First-principles data

Within DFT (r2SCAN), Bi3Ir8Sb5Se6S2 in P1 is found to have a formation energy from the elements of -0.5 eV per atom.
rhombohedral ordered Cd₀.₆Hg₀.₄Te in #160 was studied in WC, where its formation energy from the elements equals -0.2 eV per atom.